Na$_{2}$Cu(SO$_{4}$)$_{2}$·6H$_{2}$O (No. 14) was studied in HSE, where its maximum absolute local magnetic moment on Cu (atomic-sphere integration) equals 0.80 Bohr magnetons.
Within DFT-LDA, the point defect Cl$_{Te}$ (site 2 of 2) in ordered MoS$_{1.25}$Se$_{0.25}$Te$_{0.5}$ (No. 6) (site fraction 1/4) is found to have a theoretical largest energy gap near the Fermi level of 0.379 eV and a theoretical E$_{gap}$ (HOMO-LUMO) of 0.000 eV.
Within HLE16, O6 Sb1 Sr2 Y1 (No. 148) (remark: doubtful) is found to have a directionally averaged hole effective mass (harmonic mean) of 4.472 mₑ.
Se vacancy in Cu2BeSiSe4 (I-42m) was studied in HSE, where its (0/1−) charge transition level above the VBM equals 0.84 eV, its (0/1−) charge transition level below the CBM equals 0.86 eV, its (1−/2−) charge transition level above the VBM equals 1.37 eV and its (1−/2−) charge transition level below the CBM equals 0.34 eV.
CoAl2O4 (Fd-3m) (at 600 K) was studied in r2SCAN+U, where its percentage ratio of third-order to harmonic forces under classical thermal sampling equals 18, its 4ph percentage of the scattering rate of heat-carrying modes equals 6 and its wave-like tunneling share of κ$_{L}$ in percent equals 9.
the thallium silver vanadium chloride Tl$_{2}$AgVCl$_{6}$ (No. 12) was studied in r2SCAN+U+rVV10, where its largest sphere-integrated spin magnetisation equals 1.76 Bohr magnetons.
The point defect Y$_{i}$ in cubic KY$_{3}$F$_{10}$ was studied in HSE, where its (0/1−) charge transition level above the VBM equals 9.07 eV and its (0/1−) charge transition level below the CBM equals 0.09 eV.
VPd$_{14}$Zn intermetallic (No. 123) was studied in r²SCAN, where its DOS at the Fermi level equals 1.08 per eV per atom.
Cd1 Cu2 Ge1 S1 Se3 (No. 8) was studied in r²SCAN, where its formation energy equals -0.45 eV atom⁻¹.
Within HSE, HfSTe (P-6m2) is found to have a N(E) within ~0.2 eV of E$_{F}$ of 0.241 states/eV per atom.
the thallium thorium chloride Tl$_{3}$ThCl$_{7}$ (No. 8) was studied in r2SCAN+rVV10, where its energy above the hull (EAH) equals 37 meV per atom, its cohesive energy per atom equals 3.89 eV atom⁻¹, its mass per unit volume equals 5.45 g/cc and its SOC-corrected formation energy equals -1.790 eV atom⁻¹.
Free holes in F2 O6 P2 Te1 (No. 147) was studied in HSE06 with spin–orbit coupling, where its (PF/τ)_max (300 K) equals 6.8 ×10¹⁰ W/(m K² s), its (PF/τ)_max (600 K) equals 15 ×10¹⁰ W/(m K² s) and its (PF/τ)_max (900 K) equals 18 ×10¹⁰ W/(m K² s).
Br1 I2 Ru1 (No. 40) was studied in r2SCAN+rVV10, where its density of states at the Fermi energy including spin-orbit interaction equals 0.50 per eV per atom.
Within r²SCAN, cubic KSbO$_{3}$ is found to have a splitting of the top two valence bands of 0.00 eV.
the cesium nickel aluminum silicide Cs$_{2}$NiAl$_{4}$Si$_{2}$ (No. 139) was studied in r2SCAN+rVV10, where its mass per unit volume equals 3.13 g/cc, its cohesive energy per atom equals 3.69 eV atom⁻¹ and its density of states at the Fermi energy equals 0.242 per eV per atom.
Within r²SCAN, SrPtGa intermetallic (No. 194) is found to have an average net Bader charge per Sr atom of 1.41 e, an average net Bader charge per Pt atom of -1.54 e and an average net Bader charge per Ga atom of 0.13 e.
BaSr$_{4}$In intermetallic (No. 123) was studied in r²SCAN, where its modulus of rigidity equals 10.7 GPa, its Young's modulus of elasticity equals 25.6 GPa, its Poisson ratio equals 0.20, its mass per unit volume equals 3.33 g/cc, its hydrostatic bulk modulus equals 14.2 GPa and its universal anisotropy index A^U equals 0.35.
Ba1 O6 Sb2 (No. 55) was studied in LAK, where its theoretical E$_{gap}$ equals 1.82 eV.
Within HSE, PtRh$_{3}$ intermetallic (No. 65) is found to have a N(E) within ~0.2 eV of E$_{F}$ of 0.912 states/eV per atom and a mean carrier speed at the Fermi energy of 6.172 10⁵ m/s.
Within r²SCAN, Mg$_{3}$Ir intermetallic (No. 194) is found to have a % change in a per 1% change in cell volume of 0.32 and a percent change in lattice parameter c per 1% change in volume of 0.37.
the tantalum vanadium oxide TaVO$_{5}$ (No. 62) was studied in GW (G0W0@r2SCAN), where its theoretical E$_{gap}$ equals 3.99 eV.
Th8In (I4/mmm) was studied in r²SCAN, where its electron occupation of the 6d subshell per thorium atom equals 2.9, its occupied Th 6d band centre relative to E$_{F}$ equals -1.48 eV, its electron occupation of the 5f subshell per thorium atom equals 0.4, its occupied Th 5f band centre relative to E$_{F}$ equals -0.83 eV, its electron occupation of the 5s subshell per indium atom equals 1.1 and its occupied In 5s band centre relative to E$_{F}$ equals -5.66 eV.
Pd$_{3}$Mg intermetallic (No. 139) was studied in HSE (remark: without LO-TO splitting), where its maximum zone-center phonon frequency (no LO-TO splitting) equals 247 cm⁻¹.
Within r2SCAN+rVV10 shifted to the HSE06 gap, RbTlSnCl4 (I4mm) is found to have a theoretical onset energy in excess of the band gap E$_{g}$ of 0.00 eV, a direct-transition absorption coefficient α(589 nm) of 10 per μm and an ideal solar cell efficiency η (thickness L = 0.5 μm, direct absorption) of 22.9 %.